First-principles data

At the DFT-HSE06 level, Be on the B site (BeB) in Ca₃BN₃ (P4/mmm) shows a (-1/0) acceptor level above the valence band of 0.05 eV and a (-1/0) acceptor level below the conduction band of 1.28 eV.
At the r2SCAN+U level, TiMnBi₂O₆ (R3) (T/K = 300) shows a median mean free path of heat-carrying phonons of 22 nm, a median v_g of heat-carrying phonons of 2.3 km s⁻¹ and a median lifetime of the phonons responsible for heat conduction of 7.8 ps.
According to r2SCAN+SOC, Zn₂Cu₂Mg₃P₄ (P3̄m1) (remark: The undoped crystal's own electrons and holes change the coefficient by 10 μV/K or more up to 10²⁰ per cm³ at 300 K, up to 10²⁰ at 600 K and up to 10²⁰ at 900 K, and the second set's often at heavier doping and lower temperature too. Those values, of which some even have their sign reversed, hang on the overlap, and on giving electrons and holes the same relaxation time. r2SCAN can close a real gap. HSE06 gives these bands a gap of 0.13 eV) has an undoped Seebeck coefficient at room temperature of -7 μV/K, an undoped Seebeck coefficient at 600 K of -13 μV/K and an undoped Seebeck coefficient at 900 K of -15 μV/K.
According to DFT-r2SCAN, Pt₆RhNi₂ (C2/m) has a Drude plasma frequency of 5.95 eV, a Fermi velocity v_F (rms) of 5.34 ×10⁵ m/s, a bulk resistivity × electron mean free path of 7.99 ×10⁻¹⁶ Ω m², an ω_p,min of 3.52 eV, a Drude plasma energy (maximum over directions) of 7.38 eV and a resistivity–mean free path product along the best axis of 5.23 ×10⁻¹⁶ Ω m².
According to PBEsol+DMFT at 600 K with a fixed double counting, paramagnetic, AlZnCo₂ (Fm3̄m) (double counting: fixed, bands: pbesol, kelvin: 600) has a DMFT bandgap E_g in the PM phase of 0.0 eV, a DMFT mass enhancement of 1.47, a γ per formula unit (DMFT) of 6.0 mJ/(mol K²), a largest screened local moment along one axis from paramagnetic DMFT of 0.15 μB and a maximum DMFT instantaneous local moment √⟨m_z²⟩ of 1.33 μB.
At the DFT-r2SCAN level, TiCdK₂O₄ (I4̄) (shear strain of +3.38% between the [001] and [110] directions) shows a calculated minimum direct energy gap of 3.915 eV.
According to DFT-r2SCAN, Cu₂Ca₂SrGe₂ (R3̄m) has an EFG tensor eigenvalue V_zz for Sr of -2.35 ×10²¹ V/m², a strontium electric field gradient (EFG) asymmetry parameter of 0.00, a magnitude of the Sr quadrupole coupling constant of 17.3 MHz, a max. NQR freq. (Sr) of 2.88 MHz, an EFG tensor eigenvalue V_zz for Ca of 2.50 ×10²¹ V/m² and a calcium electric field gradient (EFG) asymmetry parameter of 0.00.
According to DFT-HSE06, Li6Sn2O7 (P-1) has a calculated direct band gap of 4.64 eV and a bandgap calculated with spin–orbit coupling (SOC) of 4.64 eV.
According to r2SCAN+rVV10 and r2SCAN, HgMg₂Se₃ (Cc) has a main Raman peak position of 53 cm-1, a percent area of the most intense Raman band of 33, an absolute Raman efficiency of the dominant peak of 500 ×10⁻⁹ per cm per sr, a total Raman efficiency S_tot of 1500 ×10⁻⁹ per cm per sr and an average high-frequency dielectric constant ε_∞ of 5.60.
According to DFT-r2SCAN, Ir₅WTi₄ (P4/mmm) has an avg. Bader vol. (Ti) of 8.9 Å³, an avg. Bader vol. (W) of 13.5 Å³ and an avg. Bader vol. (Ir) of 19.9 Å³.
According to DFT-r2SCAN, MnCr₂TaO₈ (Cm) has a volume of 11.6 Å3/atom.
At the DFT-r2SCAN level, Mn₅LiN₆ (C2/m) shows a density ρ of 5.74 g/cc, a decomposition energy (negative if stable) of -52 meV per atom, a cohesive energy of the solid of 4.50 eV/atom and a D(E_F) of 0.22 per eV per atom.
According to DFT-r2SCAN, Li4SmEr3Se8 (R-3m) has a distance between the nearest lithium and selenium atoms of 2.80 Å, a distance between the nearest erbium and selenium atoms of 2.83 Å and a distance between the nearest samarium and selenium atoms of 2.89 Å.
According to DFT-r2SCAN, AlAu₃Cu (C2/m) has a distance between the nearest gold and aluminum atoms of 2.58 Å and a distance between the nearest copper and gold atoms of 2.66 Å.
At the r2SCAN+SOC level, Cu3IrGa8 (Pm-3m) shows an E_form of -0.17 eV/atom.
According to DFT-r2SCAN, PaYCa₂O₆ (R3) has an EFG tensor eigenvalue V_zz for Y of 3.02 ×10²¹ V/m², an yttrium electric field gradient (EFG) asymmetry parameter of 0.00, an EFG tensor eigenvalue V_zz for Pa of 17.0 ×10²¹ V/m² and a protactinium electric field gradient (EFG) asymmetry parameter of 0.00.